Calculated properties

Task: estimate the r²SCAN result for the monoclinic La₄N₂Se₂S (001) surface in C2/m (Se termination above La, from the bulk band edges).
Answer: surface electron affinity 4.1 eV

Q: What does r²SCAN give for triclinic NpNaRb₂F₆ in P1̄?
A: The computed smallest direct band-gap energy Eg,dir is 1.37 eV and the bandgap calculated with spin–orbit coupling (SOC) is 1.07 eV.

Task: estimate the r²SCAN result for orthorhombic MoNa₅O₄N in Cmcm.
Answer: average volume per atom 14 Å3/atom

Q: What does r²SCAN give for Ba3Al4O9 in P-1 (at 300 K)?
A: The phonon frequency at 50% of cumulative κ_lat (grain size 100 nm) is 49 cm-1 and the phonon frequency at 90% of cumulative κ_lat (grain size 100 nm) is 326 cm-1.

Task: estimate the r²SCAN result for hexagonal LiBrO₄·3H₂O in P6₃mc (remark: signs depend on the cell's orientation).
Answer: frequency-doubling coefficient d31 -0.83 pm/V and frequency-doubling coefficient d33 0.26 pm/V

Task: estimate the r²SCAN result for orthorhombic Pd₂IrLa₃ in Cmmm.
Answer: resistivity × MFP, worst axis 19.5 ×10⁻¹⁶ Ω m²

Q: What does HSE06 give for the Mg(Al)-Ge(Al) complex in alpha-aluminium oxide?
A: The complex binding energy (positive = bound) for Fermi energy at the valence band edge is -0.18 eV, the complex binding energy (positive = bound) for Fermi energy at mid-gap is 0.60 eV and the complex binding energy (positive = bound) for neutral pair from neutral constituents is 5.85 eV.

Task: estimate the WC result for trigonal SnTiHf₂C₄ in P3m1.
Answer: formation enthalpy 0.0 eV per atom

Task: estimate the r²SCAN result for hexagonal FeMnLa₃S₇ in P6₃.
Answer: largest spin magnetic moment in an atom-centered sphere 4.23 μB, mean spin-splitting energy over the uppermost 1 eV of the occupied bands 0.020 eV, mean spin-splitting energy over the first 1 eV of the unoccupied bands 0.004 eV and relative energy of the lowest-lying non-altermagnetic spin structure (lowest altermagnet taken as zero) 11 meV per magnetic atom

Q: What does r2SCAN shifted to the HSE06 gap give for hexagonal Mg₃Ba₄H₁₄ in P6̄2m?
A: The ordinary index no at 589 nm (E ⊥ c) is 1.99 and the index of refraction along c at a wavelength of 589 nm is 1.96.

Q: What does r2SCAN shifted to the HSE06 gap give for monoclinic CuAgNaF₅ in C2/c?
A: The direct optical absorption onset E_onset at 10 μm⁻¹ is 1.07 eV and the η_max of an ideal 0.5 μm thick solar cell (direct transitions only) is 30.5 %.

Task: estimate the r2SCAN+rVV10 result for tetragonal Cu₂YSb₂O₄S₂ in I4/mmm.
Answer: 4d-projected local density of states at the Fermi level per eV per yttrium atom 0.011, 3d-projected local density of states at the Fermi level per eV per copper atom 0.49, 5s-projected local density of states at the Fermi level per eV per antimony atom 0.043, 5p-projected local density of states at the Fermi level per eV per antimony atom 0.039, 2p-projected local density of states at the Fermi level per eV per oxygen atom 0.020 and 3p-projected local density of states at the Fermi level per eV per sulfur atom 0.62

Q: What does r2SCAN+rVV10 give for Sn2TeI2 in R-3m?
A: The ab-plane hole mass is 0.24 m_e and the mh* along c is 0.62 m_e.

Q: What does HISS give for the orthorhombic CuPt₂Co₂ (010) surface in Imm2 (3.6 Å thick film) (remark: doubtful: it includes the strain energy of another functional's geometry)?
A: The surface energy is 1.6 J/m2.

Q: What does HSE06 give for orthorhombic Ga₃In₃Ba₄Si₂ in Imm2?
A: The average volume per atom is 31 Å3/atom.

Task: estimate the r2SCAN+rVV10 result for triclinic ZnBi₂F₁₂ in P1̄.
Answer: n(Bi 6s) per atom summed over filled states 0.9, mean energy of the filled bismuth 6s states measured from the valence band edge -7.95 eV, n(Bi 6p) per atom summed over filled states 0.8, mean energy of the filled bismuth 6p states measured from the valence band edge -3.31 eV, n(Zn 3d) per atom summed over filled states 9.9 and mean energy of the filled zinc 3d states measured from the valence band edge -2.34 eV

Task: estimate the r2SCAN+D3 result for amorphous arsenic-tellurium (56 at.% As and 44 at.% Te) (remark: a learned potential made the glass).
Answer: ΔE_form 0.118 eV per atom

Task: estimate the r²SCAN result for monoclinic Ni₈PtCoMn₂ in P2/m.
Answer: formation enthalpy -0.1 eV per atom

Q: What does r2SCAN+rVV10 with HSE06 band edges give for In on Cu's site in CuInGeSe4 in I-4 (in the growth that favours it most) (remark: further charges may be stable)?
A: The formation energy with the Fermi level at midgap is 1.38 eV.

Task: estimate the r2SCAN+U result for rhombohedral MnHf₄P₆O₂₄ in R3̄.
Answer: ratio of bulk to shear moduli (K/G) 2.11, longitudinal wave velocity 6.17 km s⁻¹, shear wave velocity 3.33 km s⁻¹, vm 3.71 km s⁻¹, T_Debye 458 K and κ_min 1.2 W/m·K

Task: estimate the PBEsol result for cubic NiCr₄AgSe₈ in F4̄3m (remark: doubtful).
Answer: average volume per atom 19 Å3/atom

Q: What does PET-OMat-S (machine-learned potential) give for monoclinic AlAg₃La₂ in Cm?
A: The softest optical mode frequency at q = 0 (negative if unstable) is 53.53 cm-1.

Task: estimate the r²SCAN result for orthorhombic lithium metaantimonate (LiSbO₃) in Pnna.
Answer: bulk modulus 116 GPa

Task: estimate the r2SCAN+U result for monoclinic MgV₂O₁₀P₂ in P2₁/c.
Answer: effective electron mass at 9° to the c direction 1.7 m_e and me* at 9° from the (100) plane normal 3.0 m_e

Task: estimate the r²SCAN result for the trigonal Ti₄Sc₂O₉ (011̄2) surface in P3̄c1.
Answer: CO adsorption energy (r2SCAN) -1.263 eV

Task: estimate the r2SCAN+U result for Na2Fe(SO4)2·4H2O in P21/c.
Answer: ratio of bulk to shear moduli (K/G) 1.78, longitudinal wave velocity 5.15 km s⁻¹, shear wave velocity 2.92 km s⁻¹, vm 3.25 km s⁻¹, T_Debye 450 K and κ_min 1.3 W/m·K

Task: estimate the PBEsol result for hexagonal InAuBa in P6̄m2.
Answer: density of states N(E) averaged over approximately EF ± 0.2 eV 0.625 states/eV per atom, avg. Fermi velocity vF 5.520 10⁵ m/s, Hill shear modulus 14.05 GPa, isotropic Young's modulus in the Voigt–Reuss–Hill (VRH) scheme 37.91 GPa, second-order elastic constant C11 79.64 GPa and second-order elastic constant C12 54.61 GPa

Task: estimate the r²SCAN result for rhombohedral Al₃LaH₁₂ in R3̄m.
Answer: in-plane electron effective mass m*ab 1.6 m_e and conduction-band effective mass along c 3.7 m_e

Task: estimate the r2SCAN+rVV10 result for rhombohedral Al₂Sr₂Br in R3̄m.
Answer: unscreened intraband plasma energy 2.26 eV, lowest of the three principal unscreened plasma energies 1.56 eV, first (lowest) plasmon energy 6.93 eV, solar-weighted absorptance of an optically thick sample 60 %, luminous transmittance T_lum for a 10 nm thin film 42 % and spectral extent of optical hyperbolicity 0.00 eV

Q: What does PBEsol give for monoclinic Cs₂SiS₃ in C2/m?
A: The Hill shear modulus is 7.08 GPa, the isotropic Young's modulus in the Voigt–Reuss–Hill (VRH) scheme is 18.54 GPa, the Poisson's ratio (Voigt–Reuss–Hill average) is 0.310, the polycrystalline P-wave velocity is 2.776 km s⁻¹ and the transverse elastic wave velocity in the polycrystal is 1.457 km s⁻¹.

Q: What does PBEsol+SOC give for Sc2Cu9Ga in P4/mmm?
A: The density of states N(E) averaged over approximately EF ± 0.4 eV is 0.554 states/eV per atom.

Q: What does r²SCAN give for tetragonal ZnRh₂Mo in P4/mmm?
A: The n(Mo 4d) per atom summed over filled states is 5.1, the Mo 4d-band center vs. EF (occupied states) is -2.80 eV, the n(Rh 4d) per atom summed over filled states is 8.4, the Rh 4d-band center vs. EF (occupied states) is -2.74 eV, the n(Zn 3d) per atom summed over filled states is 10 and the Zn 3d-band center vs. EF (occupied states) is -7.05 eV.